Calculated properties

* CuMg2Sr2BaLiP4 (P3): DFT-HSE06 unit cell volume (33 atoms) 760.6 Å³
* Mo3Rh2Cu3 intermetallic (R32): DFT-PBEsol unit cell volume (hexagonal axes, Z = 3) 327.7 Å³
* Sc2Hf2Pd9Pt3 intermetallic (I4/mmm): DFT-r2SCAN unit cell volume (32 atoms) 505.2 Å³
* TiAgAl5 (P4/mmm): EAM (force field) unit cell volume (7 atoms) 129.4 Å³
* orthorhombic tridymite (SiO2) (C2221): DFT-PBE unit cell volume (24 atoms) 376.8 Å³
* NbTiAuCaO6 (R3): DFT-r2SCAN unit cell volume (hexagonal axes) 359.4 Å³, number of formula units Z 3
* EuNaPS4 (P21/m): DFT-r2SCAN unit cell volume 339.4 Å³, number of formula units Z 2
* diamond cubic Si (Fd-3m): DFT-r2SCAN unit cell volume (8 atoms) 161.4 Å³
* Sr2CrRuO6 (R-3): r²SCAN+rVV10 unit cell volume (hexagonal axes, Z = 3) 348.3 Å³
* Hg3MgSTe3 (Pm): DFT-HSE06 unit cell volume 258.3 Å³, number of formula units Z 1
* Ba2BiCoO5 (barium bismuth cobalt oxide) (Pna21): r²SCAN+U unit cell volume 621.0 Å³, number of formula units Z 4
* Sc4GeTe3 (Cmmm): DFT-r2SCAN unit cell volume (Z = 2) 391.7 Å³, volume per atom 24.48 Å³
* Hf4Si2CO (P-3m1): SOGGA unit cell volume (8 atoms) 116.9 Å³
* MnPtFe6 (P-6m2): DFT-r2SCAN unit cell volume (8 atoms) 104.5 Å³
* MgSc2Zr intermetallic (P4mm): DFT-PBEsol unit cell volume (4 atoms) 91.03 Å³, volume per atom 22.76 Å³
* ScRuZn5 intermetallic (P4/mmm): MACE-MPA-0 (machine-learned potential) (remark: doubtful: it relaxed to a cell whose proportions differ from the given one's by over 8%) unit cell volume 120.8 Å³, number of atoms in the cell 7
* BaInTe2 (barium indium telluride) (P21/c): r²SCAN+rVV10 unit cell volume (16 atoms) 645.0 Å³
* Cu2FeAlO5 (P-1): r²SCAN+U unit cell volume 183.4 Å³, number of atoms in the cell 18
* W2CoPt intermetallic (Pmm2): EAM (force field) unit cell volume 61.52 Å³, number of formula units Z 1
* LaNiAs (lanthanum nickel arsenide) (P63/mmc): DFT-PBEsol unit cell volume 119.3 Å³, number of formula units Z 2
* LaGaWO6 (lanthanum gallium tungsten oxide) (P312): PET-OMat-S (machine-learned potential) unit cell volume (Z = 1) 123.4 Å³, volume per atom 13.72 Å³
* InAlSe2 (indium aluminum selenide) (C2/c): DFT-r2SCAN unit cell volume 437.5 Å³, number of atoms in the cell 16
* Cs2NiBr5 (cesium nickel bromide) (I4mm): MS1 unit cell volume 638.1 Å³, number of formula units Z 2
* WC-type VN: DFT-PBE unit cell volume 17.19 Å³, number of atoms in the cell 2